DFT results

DFT-r2SCAN gives La$_2$NiRh$_2$ [#64] a formation energy per atom of -0.61 eV/atom.
mBEEF predicts that C6H7FO3 [P1] (at 4 GPa) has a hole conductivity effective mass (directional harmonic mean) of 5.301 mₑ.
r²SCAN+U predicts that Cu2Ti3Sb(PO4)6 [R3] has a width of the fully spin-polarized energy window below the VBM of 0.90 eV and a CBM offset between the two spin channels of 0.09 eV.
DFT-r2SCAN predicts that La2CoCuAu [Cmcm] has a ⟨V$_{Bader}$⟩(La) of 24.6 Å3, a ⟨V$_{Bader}$⟩(Co) of 19.0 Å3, a ⟨V$_{Bader}$⟩(Cu) of 18.4 Å3 and a ⟨V$_{Bader}$⟩(Au) of 34.3 Å3.
DFT-r2SCAN predicts that Ta4Nb [R-3m] has a lowest zone-center optical phonon frequency (negative if imaginary) of 106.2 cm-1.
r²SCAN+rVV10 predicts that C$_{10}$H$_{13}$Cl$_2$NO$_4$ [#2] has a volume per atom of 9.7 A^3/atom.
HSE06 + spin-orbit coupling gives valence-band holes in orthorhombic sodium borofluoride (remark: The holes are so heavy that they may hop rather than move in bands, which the calculation assumes) a thermopower S with 1e+18 carriers/cm³ at 900 K of 922 uV/K, a thermopower S with 1e+19 carriers/cm³ at 900 K of 724 uV/K, a thermopower S with 1e+20 carriers/cm³ at 900 K of 525 uV/K and a thermopower S with 1e+21 carriers/cm³ at 900 K of 327 uV/K.
r²SCAN+rVV10 gives YPSe$_2$S$_2$ [#2] a formation energy per atom of -1.09 eV/atom.
DFT-r2SCAN predicts that Zr$_2$Pd [#140] has a volume-normalized absorption cross section of a small nanosphere in water (400–700 nm) of 17 μm²/μm³ and a volume-normalized absorption cross section of a small nanosphere in water (700–1350 nm) of 3.9 μm²/μm³.
DFT (LDA) predicts that TaCr$_8$ [#139] (+3.38% shear strain between [100] and [001]) has an average DOS within approximately ±0.2 eV of the Fermi level of 0.643 states/eV per atom.
DFT-r2SCAN gives HfTa3V8 [P3m1] a Hf-site V$_{zz}$ of 3.65 ×10²¹ V/m², an electric field gradient asymmetry η at the hafnium nucleus of 0.00, a magnitude of the Hf quadrupole coupling constant of 297 MHz and a Hf NQR frequency ν$_{NQR}$ (highest line) of 63.7 MHz.
DFT-r2SCAN predicts that NdIr$_5$ [#191] has a bulk modulus of 247 GPa.
r²SCAN+U gives Li$_6$V$_2$O$_7$ [#2] an electron mass 8° off the [10$\bar{1}$] direction of 2.7 mₑ, an electron mass 21° off the [1$\bar{1}$1] direction of 8.6 mₑ and an electron mass 11° off the [111] direction of 22 mₑ.
DFT-HSE06 predicts that CdSiTeO$_6$ [#163] has a calculated smallest valence-to-conduction band separation at the same k-point of 4.52 eV, a calculated E$_g$ (with SOC) of 4.38 eV and a calculated smallest same-k valence-to-conduction gap with SOC of 4.52 eV.
DFT-r2SCAN gives Ca$_3$Ga$_3$SbSi$_2$O$_{14}$ [#150] a specific heat c$_v$ at 298 K of 0.559 kJ/(kg K).
DFT-HSE06 gives HP-bismuth sesquioxide (-0.8% biaxial strain in the (10-10) plane) a calculated energy band gap of 2.71 eV. As measured, unstrained Bi2O3 (α, monoclinic, P21/c) has a band gap of 2.85 eV.
DFT-r2SCAN gives Tb$_2$AuAl$_6$Si$_4$ [#166] an electronic density of states N(E$_F$) with SO coupling of 0.22 per eV per atom.
PET-MAD-S 1.6 (machine-learned potential) predicts that BeAg₂PbS₄ [I4̄2m, No. 121] has a formation energy per atom of -0.44 eV/atom.
r²SCAN+rVV10 predicts that TlCeHgTe3 [Cmcm] has a ⟨V$_{Bader}$⟩(Tl) of 31.4 Å3, a ⟨V$_{Bader}$⟩(Ce) of 22.4 Å3, a ⟨V$_{Bader}$⟩(Hg) of 26.1 Å3 and a ⟨V$_{Bader}$⟩(Te) of 41.0 Å3.
DFT-r2SCAN gives GdYCu$_2$O$_2$Te$_2$ [#99] an abs(m$_{spin}$) on Gd (SOC) of 6.83 μB.
HSE06+D3 gives bismuth selenide bromide (BiSeBr) [#11] (+2.25% shear strain between [010] and [100]) a lowest zone-center optical phonon frequency (negative if imaginary) of 31.61 cm-1.
DFT-r2SCAN gives Nb5Fe4P4 [I4/m] a nearest-neighbour bond length d(Fe–P) of 2.28 angstrom and a nearest-neighbour bond length d(Nb–P) of 2.56 angstrom.
DFT-HSE06 gives NpPN [#63] a calculated energy band gap of 0.00 eV.
DFT-r2SCAN predicts that a self-localized electron in K$_2$Na$_4$Be$_2$O$_5$ [#136] (remark: no self-trapped carrier was found) has a self-trapping energy E$_{ST}$ of 0.00 eV.
DFT-r2SCAN gives YUC$_2$ [#166] a ρλ along the worst axis of 70.9 ×10⁻¹⁶ Ω m².
PBEsol+DMFT gives Zr4VCrN6 [C2/m] a maximum PM-phase persistent d-shell moment of 1.619 μB and a max. d-shell μ$_{inst}$ of 2.400 μB.
DFT-r2SCAN predicts that Sc3Mn2Ga6 [Pnma] (remark: metallic, and in good metals electrons carry most of the heat) has a bulk modulus divided by modulus of rigidity of 1.57, a longitudinal speed of sound of 5.18 km/s, a transverse wave speed c$_T$ of 3.04 km/s, an average elastic wave velocity v$_m$ of 3.37 km/s, a characteristic Debye temperature Θ of 392 K and a κ$_L$,min of 0.96 W m⁻¹ K⁻¹.
DFT-r2SCAN gives CrRh$_2$Te$_4$ [#12] (remark: without LO-TO splitting) a highest optical phonon frequency at Γ of 209 cm-1.
r²SCAN+rVV10 with HSE06 band edges gives a bilayer with GaGeTe on top of In2Se3-oct (remark: unreliable, as it has next to no gap; this method failed a lab check: barrier for holes) a valence band offset ΔE$_v$ (positive if lower in the top layer) of -1.011 eV.
r²SCAN+rVV10 gives CsScTe$_2$ [#166] a bulk modulus divided by modulus of rigidity of 1.69, a longitudinal speed of sound of 3.45 km/s, a transverse wave speed c$_T$ of 1.98 km/s, an average elastic wave velocity v$_m$ of 2.20 km/s, a characteristic Debye temperature Θ of 199 K and a κ$_L$,min of 0.38 W m⁻¹ K⁻¹.
DFT-r2SCAN predicts that dirubidium peroxide (Rb$_2$O$_2$) [#64] has a Rb-site V$_{zz}$ of 7.31 ×10²¹ V/m², an electric field gradient asymmetry η at the rubidium nucleus of 0.72, a magnitude of the Rb quadrupole coupling constant of 23.6 MHz, a Rb NQR frequency ν$_{NQR}$ (highest line) of 12.8 MHz, an O-site V$_{zz}$ of 29.7 ×10²¹ V/m² and an electric field gradient asymmetry η at the oxygen nucleus of 0.06.
r²SCAN+rVV10 predicts that NiTlTe [#12] has a volume per atom of 24.1 A^3/atom.